Computed values

Task: estimate the LDA result for Hg₂ZnSe₃ (P3m1, trigonal).
Answer: volume of the unit cell 154.2 Å³ and number of atoms in the cell 6

Q: What does MACE-MPA-0 (machine-learned potential) give for LaNiIn (P-62m)?
A: The volume of the unit cell (9 atoms) is 202.9 Å³ and the volume per atom is 22.55 Å³.

Q: What does r2SCAN+rVV10 give for HgNiSe₂ (P1, triclinic)?
A: The volume of the unit cell is 1674 Å³, the number of formula units Z is 20 and the volume per atom is 20.93 Å³.

Task: estimate the r2SCAN result for Bi₂TcO₅ (C2/m, monoclinic).
Answer: volume of the unit cell 471.7 Å³ and number of formula units Z 4

Q: What does MACE-MPA-0 (machine-learned potential) give for TiMo₂Pt₂Al₃ (P4mm, tetragonal)?
A: The volume of the unit cell (Z = 1) is 120.1 Å³.

Q: What does PBE give for Ga₂AlSb₃ (P3m1, trigonal)?
A: The volume of the unit cell (6 atoms) is 180.7 Å³ and the volume per atom is 30.12 Å³.

Task: estimate the r2SCAN+rVV10 result for Rb₂CuAuBr₆ (I4/mmm, tetragonal).
Answer: volume of the unit cell 603.0 Å³ and number of atoms in the cell 20

Q: What does r2SCAN+rVV10 give for RbSe (P6̄2m, hexagonal)?
A: The volume of the unit cell (12 atoms) is 457.6 Å³.

Q: What does r2SCAN give for La₄GeAsTe₂ (R3̄m, rhombohedral)?
A: The volume of the unit cell (hexagonal axes) is 780.0 Å³, the number of atoms in the cell is 24 and the volume per atom is 32.50 Å³.

Task: estimate the PBEsol result for RuAsP (Pmn2₁, orthorhombic).
Answer: volume of the unit cell (6 atoms) 92.58 Å³ and volume per atom 15.43 Å³

Q: What does vdW-DF3-opt2 give for NaLiS (P4/nmm, tetragonal)?
A: The volume of the unit cell (6 atoms) is 103.4 Å³.

Task: estimate the PET-OMat-S (machine-learned potential) result for FeCo₃B₂ (Fmm2, orthorhombic).
Answer: volume of the unit cell (24 atoms) 210.1 Å³ and volume per atom 8.755 Å³

Q: What does r2SCAN give for LiScZrO₄ (Pnma, orthorhombic)?
A: The volume of the unit cell (28 atoms) is 337.7 Å³.

Q: What does r2SCAN+rVV10 give for ReZn₁₅Sn₁₆Sb₁₆P₁₆ (P1, triclinic)?
A: The volume of the unit cell is 1687 Å³, the number of atoms in the cell is 64 and the volume per atom is 26.36 Å³.

Q: What does r2SCAN+rVV10 give for K₂LiSrBr₅ (Cmc2₁, orthorhombic)?
A: The volume of the unit cell is 1129 Å³ and the number of formula units Z is 4.

Task: estimate the r2SCAN+rVV10 result for In₂GaTe₄Br (C2, monoclinic).
Answer: volume of the unit cell 559.4 Å³, number of formula units Z 2 and volume per atom 34.96 Å³